First-principles data

Calculations on rhombohedral AcPaO4 in R-3m with DFT-r2SCAN yield a bulk modulus of 179 GPa.
With DFT-r2SCAN, we obtain for rhombohedral InGaP2 in R3m (R3m order with 12% unlike pairs) a volume of 23 Å³ per atom.
Calculations on orthorhombic KCu2VS4 in Ama2 (at 300 K) with DFT-r2SCAN yield a median free path (heat carriers) of 3.4 nm, a median speed (heat carriers) of 1.7 km/s and a median lifetime (heat carriers) of 2.7 ps.
With DFT-r2SCAN, we obtain for Y3Rh2Ga9 in Immm a states at the Fermi level of 0.31 per eV per atom.
Calculations on Mn6CN2 in I41/amd with r²SCAN+rVV10 yield a density of 6.27 g/cm³, a cohesive energy of 4.58 eV/atom and a states at Fermi level of 0.368 per eV per atom.
With r²SCAN + SOC, we obtain for n-type carriers in orthorhombic La2ZnO4 in Pnma a Seebeck coefficient at 300 K (doping 1e+18 per cm³) of -429 μV/K, a Seebeck coefficient at 300 K (doping 1e+19 per cm³) of -236 μV/K and a Seebeck coefficient at 300 K (doping 1e+20 per cm³) of -81 μV/K.
Calculations on cubic Nb3W in Fm-3m with the Boltzmann equation for a metal (r²SCAN, scaled by Ziman's formula, with PBEsol's spin-orbit correction) yield a phonon-limited resistivity at 77 K by Ziman's formula in r2SCAN, with any correction for spin-orbit coupling of 1.76 μΩ cm.
Calculations on tetragonal Li2BeCl4 in I-42m with r²SCAN shifted to the HSE06 gap yield an onset of direct absorption at 1 per μm of 7.75 eV, a calculated onset above band gap of 0.14 eV, an onset of direct absorption at 10 per μm of 8.26 eV, a direct absorption at 589 nm of 0.00 per μm and an efficiency of an ideal solar cell 0.5 μm thick by direct absorption of 0.0 %.
Calculations on triclinic Ba2Zn2B6O13 in P-1 with DFT-r2SCAN yield a bulk over shear modulus of 2.21, a longitudinal sound speed of 5.04 km/s, a transverse sound speed of 2.68 km/s, a mean sound speed of 2.99 km/s, a Debye temperature of 387 K and a minimum lattice thermal conductivity of 1.1 W/(m K).
With optPBE-vdW, we obtain for orthorhombic ScAgGa in Amm2 a volume of 19 Å³ per atom.
Calculations on tetragonal YIrAl5 in P4/mmm with PBEsol + SOC yield a superconducting temperature at other mu star (0.10) of 0.00 K and a superconducting temperature at other mu star (0.16) of 0.00 K.
With r²SCAN+rVV10 with HSE06 band edges, we obtain for the single-layer SnSe/Os(10-10) interface (remark: the sheet didn't stay whole; this method failed a lab check: a barrier's change between two contacts, against spectra) an electron barrier of 0.639 eV and a hole barrier of 0.906 eV.